First-principles data

Y₂Pt₃ZnSi₄ (space group P-4m2) was studied in r2SCAN, where its energy above hull equals 0.0 meV/atom, its cohesive energy equals 5.58 eV/atom, its states at Fermi level equals 0.27 per eV per atom, its unenhanced Sommerfeld coefficient equals 6.4 mJ/(mol K²), its density equals 9.13 g/cm³ and its formation energy with spin-orbit coupling equals -1.036 eV/atom.

RhPdPtSb (space group P4/nmm) was studied in r2SCAN, where its energy above hull equals 84 meV/atom, its cohesive energy equals 4.70 eV/atom, its states at Fermi level equals 0.36 per eV per atom, its unenhanced Sommerfeld coefficient equals 3.36 mJ/(mol K²), its density equals 13.71 g/cm³ and its formation energy with spin-orbit coupling equals -0.240 eV/atom.